We ran r2SCAN+U on CoF2 (Pa-3) and found that its √⟨u²⟩ per Cartesian component for Co at 298 K is 0.081 angstrom and its √⟨u²⟩ per Cartesian component for F at 298 K is 0.096 angstrom.
When Cu2GaAlS4 (I-4) is calculated with MS-B86bl, the formation enthalpy is -0.62 eV per atom.
We ran r²SCAN on Pt2InSn (Pmmn) (remark: metallic, and in good metals electrons carry most of the heat) and found that its bulk/shear modulus ratio is 3.40, its speed of longitudinal sound waves is 3.88 km/s, its sound velocity v_T (shear mode) is 1.78 km/s, its mean acoustic wave velocity is 2.01 km/s, its Debye temperature is 219 K and its κ_min is 0.56 W m-1 K-1.
When the copper aluminum sulfide Cu₂AlS₃ (Cc) is calculated with r2SCAN+rVV10, the formation enthalpy is -0.74 eV per atom.
We ran r²SCAN on the La-Sc compound LaSc₅ (Cm) and found that its mass density is 3.74 g/cm³.
We ran r2SCAN+rVV10 on H2 O3 Si2 (R3̄) and found that its distance to the convex hull is 35 meV/atom, its crystal binding energy relative to isolated atoms is 5.20 eV per atom and its mass density is 2.09 g/cm³. When H2 O3 Si2 (R-3) is measured, the density is 1.88 g/cm³ (293 K).
We ran r²SCAN on Ge1 Si2 Ti5 (Cmcm) and found that its formation enthalpy is -0.79 eV per atom.
We ran r2SCAN+rVV10 on the rubidium potassium cerium selenide Rb₃KCe₂Se₆ (C2/m) and found that its valence-band separation E_v1 − E_v2 is 0.06 eV.
When Bi1 Fe1 O6 Sn1 Sr1 (R3) is calculated with HSE06 (remark: not the ground state), the elastic stiffness coefficient c44 is 70.67 GPa, the largest atomic spin magnetic moment is 4.190 μB, the Poisson's ratio (Hill) is 0.288, the longitudinal wave speed c_L in a polycrystal is 5.647 km/s, the transverse sound velocity v_t of the polycrystalline aggregate is 3.083 km/s and the θ_D from elastic constants is 436.8 K.
When Al5 Ga3 N7 Sb1 (P3m1) is calculated with PET-MAD-S 1.6 (machine-learned potential), the formation enthalpy is -1.02 eV per atom.
When Zr6FePt2 (Amm2) is calculated with r²SCAN (remark: metallic, and in good metals electrons carry most of the heat), the bulk/shear modulus ratio is 3.92, the speed of longitudinal sound waves is 4.39 km/s, the sound velocity v_T (shear mode) is 1.92 km/s, the mean acoustic wave velocity is 2.16 km/s, the Debye temperature is 239 K and the κ_min is 0.63 W m-1 K-1.
When the barium uranium oxide BaUO₄ (Pbcm) is calculated with r²SCAN, the average net Bader charge per Ba atom is 1.64 e, the average net Bader charge per U atom is 2.99 e and the average net Bader charge per O atom is -1.16 e.